First-principles data

With r²SCAN, we obtain for Fe3Ir (P4/mmm) a total magnetic moment of 9.54 μB per formula unit.
With r²SCAN, we obtain for CoMnCr2Se6 (R3) a net moment of 10.0 μB per formula unit.
Calculations on CuHf6N4 (P-3m1) with r²SCAN yield a magnetic moment of 0.00 μB per formula unit.
Calculations on CsVO2 (I-42d) with r2SCAN+rVV10 yield a net magnetic moment of 2.0 μB per formula unit.
With r2SCAN+rVV10, we obtain for Na2LiSb (F-43m) a magnetic moment per formula unit of 0.00 μB.
Calculations on Mn2Ga3 (I4/mmm) with r²SCAN yield a magnetic moment of 0.00 μB/formula unit.
With DFT-LDA, we obtain for SnPt2ReS8 (Cm) a total spin moment of 0.44 μB per formula unit.
Calculations on La2TeI2 (R-3m) with vdW-DF-cx yield a net moment of 0.00 μB per formula unit.
With r²SCAN, we obtain for Sc2TeS (R3m) a net moment per formula unit of 0.00 μB.
Calculations on tetragonal tungsten silicide with revTPSS yield a total magnetic moment of 0.00 μB/formula unit.
With r²SCAN, we obtain for Mg2PbN (P6_3/mmc) a net magnetic moment per formula unit of 0.00 μB.
With r²SCAN, we obtain for NaMn(CN)3 (R-3) a magnetic moment of 0.00 μB per formula unit.
With LDA+SOC, we obtain for CsNpAgS3 (Cmcm) a net moment of 2.52 μB/formula unit.
Calculations on AgPuRuO6 (C2/c) with r2SCAN+U yield a magnetic moment per formula unit of 0.00 μB.
With rVV10, we obtain for Ba2GdInTe5 (Cmc2_1) (remark: in its own antiferromagnetic order) a net moment of 0.00 μB/formula unit.
With r2SCAN+U, we obtain for CuRh3O6 (Cmmm) a magnetic moment of 0.00 μB per formula unit.